Computed values

Formula  Space group  Functional  Result
K$_3$PO$_4$  Pnma, orthorhombic  r²SCAN  maximum phonon wavenumber 1071 cm⁻¹; highest zone-centre LO frequency 1071 cm⁻¹; mean phonon frequency 354 cm⁻¹; Debye temp. (from avg. phonon frequency) 680 K; largest phonon DOS gap 343 cm⁻¹; zero-point vibrational energy 65.9 meV atom⁻¹
Cu$_2$Mg$_2$Ca$_3$As$_4$  P-3m1, trigonal  r²SCAN  maximum phonon wavenumber 340 cm⁻¹; mean phonon frequency 171 cm⁻¹; Debye temp. (from avg. phonon frequency) 327 K; largest phonon DOS gap 0 cm⁻¹; zero-point vibrational energy 31.7 meV atom⁻¹; isochoric specific heat capacity (298 K) 0.432 J g⁻¹ K⁻¹